Calculated properties

r2SCAN meta-GGA predicts that Au5Sn with Bi substituted for 1 of the 4 Sn atoms has a volume change on formation from the elements of -4.80 %, a heat of formation (ΔH_form) of -0.0009 eV/atom and a signed distance to the convex hull of competing phases (negative if stable) of 0.0473 eV/atom.